First-principles data

compound & symmetry & theory & result \\
\hline
Cd$_{6}$S$_{5}$Te & P3m1 & revPBE & unit-cell volume 342.8 Å³; number of atoms in the cell 12 \\
Fe$_{4}$NbY & F$\bar{4}$3m & PET-OMat-S (machine-learned potential) & unit-cell volume (24 atoms) 347.6 Å³; volume per atom 14.48 Å³ \\
InTl$_{3}$Ba$_{4}$P$_{4}$ & Cm & r²SCAN & unit-cell volume (Z = 2) 773.9 Å³ \\
WSr$_{2}$O$_{5}$ & C2 & MACE-MPA-0 (machine-learned potential) & unit-cell volume 285.1 Å³; number of atoms in the cell 16 \\
ZnCd$_{2}$S$_{2}$Te & Imm2 & SevenNet-0 (machine-learned potential) & unit-cell volume 325.9 Å³; number of atoms in the cell 12; volume per atom 27.16 Å³ \\
Pb6SSeTe4 & P3m1 & r²SCAN+rVV10 & unit-cell volume (12 atoms) 381.8 Å³ \\
Ta2V3Mn & R-3m & PET-OMat-S (machine-learned potential) & unit-cell volume (hexagonal axes) 263.8 Å³; number of atoms in the cell 18 \\
SrSnSeS & I-4m2 & vdW-DF3-opt2 & unit-cell volume (Z = 4) 438.2 Å³ \\
6H-TcBaO$_{3}$ & - & r²SCAN & unit-cell volume (30 atoms) 406.8 Å³; volume per atom 13.56 Å³ \\
Sn$_{4}$S$_{7}$Se & R3m & PBEsol & unit-cell volume (hexagonal axes) 844.5 Å³; number of formula units Z 3 \\
Ba$_{2}$C$_{3}$ & Pnnm & PBEsol+D3(BJ) & unit-cell volume (10 atoms) 218.8 Å³; volume per atom 21.88 Å³ \\
Sn$_{2}$ZrY & Pm & HSE06 & unit-cell volume (Z = 1) 99.44 Å³ \\
Ta$_{2}$HfS$_{2}$Se$_{4}$ & P3m1 & r²SCAN+D3(BJ) & unit-cell volume 204.7 Å³; number of atoms in the cell 9; volume per atom 22.75 Å³ \\
A15 trichromium silicide & - & PBEsol & unit-cell volume (8 atoms) 88.96 Å³ \\
inverse perovskite Sr$_{3}$NSb & - & SCAN & unit-cell volume (Z = 1) 139.6 Å³ \\
Pd2AuIn & P4/mmm & MACE-MPA-0 (machine-learned potential) & unit-cell volume 68.61 Å³; number of atoms in the cell 4; volume per atom 17.15 Å³ \\